r²SCAN gives Ti3B4 (space group Immm) a magnetic moment of 0.00 μB/formula unit. r²SCAN gives LaCo2 (space group P6/mmm) a magnetic moment of 0.00 μB/formula unit. r²SCAN predicts that Fe5BiSe4 (space group Immm) (remark: not the ground state) has a magnetic moment of 17.47 μB/formula unit. r²SCAN predicts that NaLi6V8B18F2 (space group P3m1) has a magnetic moment of 0.00 μB/formula unit. r2SCAN+rVV10 predicts that Cr(O2)F4 (space group P-1) has a magnetic moment of 0.00 μB/formula unit. PBEsol gives Y2Fe4SiGe3 (space group Amm2) (remark: doubtful; another spin order may be lower) a magnetic moment of 1.65 μB/formula unit. HSEsol gives Co3NiAl2 (space group Cm) (remark: another spin order may be lower) a magnetic moment of 5.81 μB/formula unit. HSE06 gives HfNbVTe6 (space group P3m1) (remark: another spin order may be lower) a magnetic moment of 2.17 μB/formula unit. r²SCAN predicts that κ-Al2O3 has a magnetic moment of 0.00 μB/formula unit. r²SCAN gives YPtCu (space group Pnma) a magnetic moment of 0.00 μB/formula unit. r²SCAN gives NaSr2As2H (space group P3m1) a magnetic moment of 0.00 μB/formula unit. r2SCAN+rVV10 gives KVBr6 (space group C2/c) a magnetic moment of 0.00 μB/formula unit. r²SCAN predicts that Ti2Ge2SbTe (space group Pmma) has a magnetic moment of 0.00 μB/formula unit. r²SCAN gives NaPrFe2O5 (space group P212121) (remark: 4f moments left out) a magnetic moment of 0.00 μB/formula unit. HSE06+D3 gives Er3Cu3Sb4 (space group I-43d) (remark: 4f moments left out) a magnetic moment of 0.00 μB/formula unit. PBE gives GdSn3 (space group P4/mmm) a magnetic moment of 0.00 μB/formula unit. TASK gives Cu2Sb-type MnAlGe (space group P4/nmm) a magnetic moment of 2.99 μB/formula unit. r²SCAN predicts that TaMnSb2 (space group P-3m1) has a magnetic moment of 3.8 μB/formula unit. PBEsol gives Rb2Hf3Te6 (space group C2/m) a magnetic moment of 0.00 μB/formula unit. HSE06 predicts that NbV3O8 (space group P2/m) (remark: the magnetic order is undecided) has a magnetic moment of 4.00 μB/formula unit. r2SCANh predicts that ZnW6O12 (space group R-3) has a magnetic moment of 0.00 μB/formula unit. AM05+U predicts that PbCaFeBiO6 (space group F-43m) (remark: another spin order may be lower) has a magnetic moment of 3.74 μB/formula unit. r²SCAN predicts that beta-ThAs2 has a magnetic moment of 0.00 μB/formula unit. r²SCAN predicts that Li2LaAlO4 (space group I-42m) has a magnetic moment of 0.00 μB/formula unit. r2SCAN+U predicts that orthorhombic perovskite NaCoF3 has a magnetic moment of 0.00 μB/formula unit. PBE predicts that Fe2Hf3Ta2O13 (space group P1) has a magnetic moment of 0.00 μB/formula unit. r²SCAN predicts that EuCd2 (space group Imma) has a magnetic moment of 0.00 μB/formula unit. r2SCAN+rVV10 predicts that Li2BaAu3 (space group P6/mmm) has a magnetic moment of 0.00 μB/formula unit. r2SCANh predicts that I2O5 (space group P21/c) has a magnetic moment of 0.00 μB/formula unit. r²SCAN predicts that MnFePt2Ni7 (space group Cm) (remark: another spin order may be lower) has a magnetic moment of 12.65 μB/formula unit. PBEsol gives Ru2CoPtAl4 (space group Cmmm) a magnetic moment of 0.12 μB/formula unit. r²SCAN gives Ru2TaSb (space group I4/mmm) a magnetic moment of 0.00 μB/formula unit.